First-principles data

formula  symmetry  method  total spin moment per formula unit [μB]
MnHfO$_{3}$  R$\bar{3}$, no. 148  r2SCANh  0.00